Q: What does vdW-DF3-opt2 give for WNb (I41/amd, No. 141)?
A: The cell volume (8 atoms) is 133.2 Å³.

Q: What does RPBE give for Zr3Ta2Si3 (P63/mcm)?
A: The unit-cell volume (16 atoms) is 291.3 Å³ and the volume per atom is 18.21 Å³.

Task: estimate the SCAN result for KI (Fm-3m, No. 225).
Answer: conventional cell volume (8 atoms) 351.7 Å³ and volume per atom 43.97 Å³

Q: What does LDA give for InAuMg (F-43m, No. 216)?
A: The unit cell volume (12 atoms) is 256.6 Å³.

Task: estimate the PET-MAD-S 1.6+D3(BJ) (machine-learned potential) result for Ge2HfSi3N8 (Pm, No. 6).
Answer: unit cell volume 166.9 Å³, number of atoms in the cell 14 and volume per atom 11.92 Å³

Q: What does r2SCAN+U give for LiWMoO3(PO4)2 (Cm)?
A: The unit cell volume (Z = 2) is 395.2 Å³ and the volume per atom is 12.35 Å³.

Task: estimate the r2SCAN+SOC result for BaPdO3 (C2/m).
Answer: conventional cell volume 298.8 Å³ and number of formula units Z 4

Q: What does PET-OMAD-S (machine-learned potential) give for Ag7InO4 (C2/m, No. 12)?
A: The cell volume V (Z = 2) is 416.2 Å³.